According to r²SCAN shifted to the HSE06 gap, Na4Sn3F10 in C2/c has a zero-frequency electronic refractive index of 1.59, an electronic contribution to the dielectric constant of 2.53, a real part of the complex refractive index at 589 nm of 1.63, an optical anisotropy Δn in the long-wavelength limit of 0.049, a birefringence at a wavelength of 589 nm of 0.066 and a Vd of 21. According to r²SCAN shifted to the HSE06 gap, BaCa2ZnF8 in P-1 has a zero-frequency electronic refractive index of 1.48, an electronic contribution to the dielectric constant of 2.19, a real part of the complex refractive index at 589 nm of 1.49, an optical anisotropy Δn in the long-wavelength limit of 0.014, a birefringence at a wavelength of 589 nm of 0.014 and a Vd of 95. At the r²SCAN shifted to the HSE06 gap level, AgGaO2 in R3m shows a zero-frequency electronic refractive index of 2.23, an electronic contribution to the dielectric constant of 4.99, a real part of the complex refractive index at 589 nm of 2.35, an optical anisotropy Δn in the long-wavelength limit of 0.048, a birefringence at a wavelength of 589 nm of 0.057 and a direct-transition absorption onset at α = 1 × 10⁴ cm⁻¹ of 2.62 eV. At the r²SCAN+rVV10 shifted to the HSE06 gap level, C26H18Br2N2Ni in P-1 shows a zero-frequency electronic refractive index of 1.85, an electronic contribution to the dielectric constant of 3.44, a real part of the complex refractive index at 589 nm of 1.91, an optical anisotropy Δn in the long-wavelength limit of 0.318, a birefringence at a wavelength of 589 nm of 0.346 and a Vd of 20. According to r²SCAN shifted to the HSE06 gap, YCuSe2 in P2/m has a zero-frequency electronic refractive index of 2.82, an electronic contribution to the dielectric constant of 7.93, a real part of the complex refractive index at 589 nm of 3.33, an optical anisotropy Δn in the long-wavelength limit of 0.061, a birefringence at a wavelength of 589 nm of 0.265 and a direct-transition absorption onset at α = 1 × 10⁴ cm⁻¹ of 2.02 eV. According to r²SCAN+rVV10 shifted to the HSE06 gap, C17H17NO4Zn in C2 has a zero-frequency electronic refractive index of 1.68, an electronic contribution to the dielectric constant of 2.81, a real part of the complex refractive index at 589 nm of 1.71, an optical anisotropy Δn in the long-wavelength limit of 0.188, a birefringence at a wavelength of 589 nm of 0.206 and a Vd of 34. According to r²SCAN shifted to the HSE06 gap, Rb4IrO5 in I4 has a zero-frequency electronic refractive index of 1.93, an electronic contribution to the dielectric constant of 3.73, a real part of the complex refractive index at 589 nm of 2.07, an optical anisotropy Δn in the long-wavelength limit of 0.215, a birefringence at a wavelength of 589 nm of 0.319 and a direct-transition absorption onset at α = 1 × 10⁴ cm⁻¹ of 2.44 eV. According to r²SCAN+rVV10 shifted to the HSE06 gap, Cs3Au3As2 in R-3m has a zero-frequency electronic refractive index of 2.72, an electronic contribution to the dielectric constant of 7.42, a real part of the complex refractive index at 589 nm of 3.28, an optical anisotropy Δn in the long-wavelength limit of 0.103, a birefringence at a wavelength of 589 nm of 0.210 and a direct-transition absorption onset at α = 1 × 10⁴ cm⁻¹ of 1.99 eV. According to r²SCAN+U+rVV10 shifted to the HSE06 gap, ScVCl6 in C2/c has a zero-frequency electronic refractive index of 1.88, an electronic contribution to the dielectric constant of 3.53, a real part of the complex refractive index at 589 nm of 1.93, an optical anisotropy Δn in the long-wavelength limit of 0.050, a birefringence at a wavelength of 589 nm of 0.058 and a Vd of 24. According to r²SCAN+rVV10 shifted to the HSE06 gap, Tl2SrNpS4 in P2/m has a zero-frequency electronic refractive index of 2.53, an electronic contribution to the dielectric constant of 6.39, a real part of the complex refractive index at 589 nm of 2.80, an optical anisotropy Δn in the long-wavelength limit of 0.144, a birefringence at a wavelength of 589 nm of 0.190 and a direct-transition absorption onset at α = 1 × 10⁴ cm⁻¹ of 2.10 eV. According to r²SCAN+rVV10 shifted to the HSE06 gap, Cs2AgCl2F2 in Cmce has a zero-frequency electronic refractive index of 1.78, an electronic contribution to the dielectric constant of 3.17, a real part of the complex refractive index at 589 nm of 1.89, an optical anisotropy Δn in the long-wavelength limit of 0.126, a birefringence at a wavelength of 589 nm of 0.120 and a direct-transition absorption onset at α = 1 × 10⁴ cm⁻¹ of 2.87 eV. According to r²SCAN+U shifted to the HSE06 gap, ZnNiCoO(PO4)2 in Pnma has a zero-frequency electronic refractive index of 2.17, an electronic contribution to the dielectric constant of 4.72, a real part of the complex refractive index at 589 nm of 2.96, an optical anisotropy Δn in the long-wavelength limit of 0.124, a birefringence at a wavelength of 589 nm of 0.951 and a direct-transition absorption onset at α = 1 × 10⁴ cm⁻¹ of 1.89 eV. According to r²SCAN+rVV10 shifted to the HSE06 gap, Ba2Cu2S3 in C2/m has a zero-frequency electronic refractive index of 2.40, an electronic contribution to the dielectric constant of 5.76, a real part of the complex refractive index at 589 nm of 2.73, an optical anisotropy Δn in the long-wavelength limit of 0.235, a birefringence at a wavelength of 589 nm of 0.460 and a direct-transition absorption onset at α = 1 × 10⁴ cm⁻¹ of 2.09 eV. According to r²SCAN+rVV10 shifted to the HSE06 gap, C15H10O2 in P-1 has a zero-frequency electronic refractive index of 1.98, an electronic contribution to the dielectric constant of 3.94, a real part of the complex refractive index at 589 nm of 2.19, an optical anisotropy Δn in the long-wavelength limit of 0.858, a birefringence at a wavelength of 589 nm of 1.262 and a direct-transition absorption onset at α = 1 × 10⁴ cm⁻¹ of 2.77 eV. According to r²SCAN+rVV10 shifted to the HSE06 gap, Cs3Cd2GeBr9 in P-3m1 has a zero-frequency electronic refractive index of 2.07, an electronic contribution to the dielectric constant of 4.28, a real part of the complex refractive index at 589 nm of 2.22, an optical anisotropy Δn in the long-wavelength limit of 0.001, a birefringence at a wavelength of 589 nm of 0.002 and a direct-transition absorption onset at α = 1 × 10⁴ cm⁻¹ of 2.94 eV. According to r²SCAN shifted to the HSE06 gap, RbSbBrF3 in P-1 has a zero-frequency electronic refractive index of 1.75, an electronic contribution to the dielectric constant of 3.08, a real part of the complex refractive index at 589 nm of 1.80, an optical anisotropy Δn in the long-wavelength limit of 0.161, a birefringence at a wavelength of 589 nm of 0.189 and a Vd of 24. At the r²SCAN shifted to the HSE06 gap level, BaHg2F6 in P-31m shows a zero-frequency electronic refractive index of 1.57, an electronic contribution to the dielectric constant of 2.45, a real part of the complex refractive index at 589 nm of 1.58, an optical anisotropy Δn in the long-wavelength limit of 0.032, a birefringence at a wavelength of 589 nm of 0.035 and a Vd of 45. At the r²SCAN shifted to the HSE06 gap + spin-orbit coupling level, Bi5Al3Br12 in R-3c shows a zero-frequency electronic refractive index of 2.34, an electronic contribution to the dielectric constant of 5.48, a real part of the complex refractive index at 589 nm of 2.42, an optical anisotropy Δn in the long-wavelength limit of 0.193, a birefringence at a wavelength of 589 nm of 0.574 and a direct-transition absorption onset at α = 1 × 10⁴ cm⁻¹ of 1.84 eV. At the r²SCAN shifted to the HSE06 gap level, SmTbN2 in R-3m shows a zero-frequency electronic refractive index of 3.36, an electronic contribution to the dielectric constant of 11.3, a real part of the complex refractive index at 589 nm of 2.81, an optical anisotropy Δn in the long-wavelength limit of 0.011, a birefringence at a wavelength of 589 nm of 0.006 and a direct-transition absorption onset at α = 1 × 10⁴ cm⁻¹ of 1.01 eV. According to r²SCAN shifted to the HSE06 gap, β-AgBiSe2 has a zero-frequency electronic refractive index of 4.25, an electronic contribution to the dielectric constant of 18.1, a real part of the complex refractive index at 589 nm of 6.03, an optical anisotropy Δn in the long-wavelength limit of 0.175, a birefringence at a wavelength of 589 nm of 0.038 and a direct-transition absorption onset at α = 1 × 10⁴ cm⁻¹ of 1.40 eV. At the r²SCAN+rVV10 shifted to the HSE06 gap level, MgZn2Br6·6H2O in Immm shows a zero-frequency electronic refractive index of 1.69, an electronic contribution to the dielectric constant of 2.85, a real part of the complex refractive index at 589 nm of 1.71, an optical anisotropy Δn in the long-wavelength limit of 0.026, a birefringence at a wavelength of 589 nm of 0.026 and a Vd of 36. At the r²SCAN shifted to the HSE06 gap level, Rb2Pd3ZrS6 in Fmmm shows a zero-frequency electronic refractive index of 2.52, an electronic contribution to the dielectric constant of 6.35, a real part of the complex refractive index at 589 nm of 2.81, an optical anisotropy Δn in the long-wavelength limit of 0.201, a birefringence at a wavelength of 589 nm of 0.333 and a direct-transition absorption onset at α = 1 × 10⁴ cm⁻¹ of 2.70 eV. According to r²SCAN+rVV10 shifted to the HSE06 gap, Cs2KInCl6 in Fm-3m has a zero-frequency electronic refractive index of 1.66, an electronic contribution to the dielectric constant of 2.76, a real part of the complex refractive index at 589 nm of 1.68, a Vd of 44, a direct-transition absorption onset at α = 1 × 10⁴ cm⁻¹ of 5.54 eV and a theoretical energy difference ΔE (absorption onset minus band gap) of 0.36 eV.